First-principles data

compound; symmetry; method; result; observed
Cs2Os2OF10; P2/c; DFT (r2SCAN); "energy above the convex hull 0.0 meV per atom; E_coh 4.31 eV per atom; density ρ 5.37 g/cm³; ΔH_f (incl. SOC) -2.365 eV per atom"; -
ScTaIr6; P4/mmm; DFT (r2SCAN); avg. Im ε_inter for λ from 800 to 2500 nm 35; -
Sc4PtCo2Ga; R-3m; DFT (r2SCAN); "transverse acoustic velocity v_T in polycrystalline form 3.057 km/s; Debye temperature from elastic constants 392.7 K"; -
γ′-tetrairon nitride; Pm-3m; optB88-vdW; E_f -0.08 eV per atom; formation enthalpy -11.1 kJ/mol (roaldite, 298.15 K)